[r2SCAN meta-GGA] Na3AlP2 in #72: temperature coefficient of the valence band edge at 300 K (fixed lattice) = 0.33 meV/K, shift of the valence band top due to zero-point vibrations in a fixed cell = 104 meV, valence band edge shift at 300 K (fixed lattice) = 170 meV